DFT results

| Crystal | Space group | System | Functional | Remark | Result |
|---|---|---|---|---|---|
| ZnMo$_{3}$ | Pm$\bar{3}$n, no. 223 | - | PET-OMat-S (machine-learned potential) | - | volume per atom 15.2 Å³ per atom |
| GaZr2(PO4)3 | R-3c | holes | HSE06 with spin–orbit coupling | The holes are so heavy that they may hop rather than move in bands, which the calculation assumes | Seebeck coefficient α for a doping density of 1e+18/cm³ at 300 K 732 uV/K; Seebeck coefficient α for a doping density of 1e+19/cm³ at 300 K 534 uV/K; Seebeck coefficient α for a doping density of 1e+20/cm³ at 300 K 335 uV/K; Seebeck coefficient α for a doping density of 1e+21/cm³ at 300 K 135 uV/K |